Q: What does r²SCAN+D3(BJ) give for C4Se6 [#14] (remark: doubtful: it relaxed to a cell whose proportions differ from the given one's by over 8%)?
A: The unit cell volume is 442.6 Å³ and the number of formula units Z is 2.

Q: What does optB88-vdW give for Bi3CuAg8 [#156]?
A: The unit cell volume (Z = 1) is 256.4 Å³ and the volume per atom is 21.36 Å³.

Q: What does GGA-PBEsol give for IrW2Ta2 [#139]?
A: The unit cell volume (Z = 2) is 161.5 Å³ and the volume per atom is 16.15 Å³.

Q: What does MACE-MPA-0 (machine-learned potential) give for Ti3HfO8 [#21]?
A: The unit cell volume is 297.5 Å³ and the number of formula units Z is 2.

Q: What does r²SCAN give for NiGdP [#194]?
A: The unit cell volume (Z = 4) is 207.0 Å³.

Q: What does r²SCAN give for NpK6B48 [#221]?
A: The unit cell volume (55 atoms) is 586.9 Å³.

Q: What does MACE-MPA-0+D3(BJ) (machine-learned potential) give for AlLa5O9 [#156]?
A: The unit cell volume (Z = 1) is 224.8 Å³ and the volume per atom is 14.99 Å³.

Q: What does CHGNet 0.3.0 (machine-learned potential) give for TaNO [#12]?
A: The unit cell volume (Z = 8) is 329.7 Å³.

Task: estimate the GGA-PBEsol result for In2AuPdZr2Mg2 [#115].
Answer: unit cell volume (Z = 1) 154.6 Å³

Task: estimate the LDA result for PtLi2Cl6 [#225].
Answer: unit cell volume 781.1 Å³ and number of atoms in the cell 36

Q: What does r²SCAN give for OsK2CsO4 [#119]?
A: The unit cell volume (Z = 2) is 317.8 Å³.

Q: What does vdW-DF2 give for Ag2GeS3 [#36]?
A: The unit cell volume (24 atoms) is 606.2 Å³.

Task: estimate the GGA-PBEsol result for Hf2BiKO6 [#225].
Answer: unit cell volume (40 atoms) 544.6 Å³

Q: What does HSE give for In2Au3Pd2Ni2 [#8]?
A: The unit cell volume is 286.7 Å³ and the number of formula units Z is 2.

Task: estimate the GGA-PBEsol result for SnPdMg5 [#123].
Answer: unit cell volume 146.6 Å³ and number of atoms in the cell 7

Task: estimate the r²SCAN+D4 result for UVO11AsSe [#2].
Answer: unit cell volume 482.1 Å³ and number of atoms in the cell 30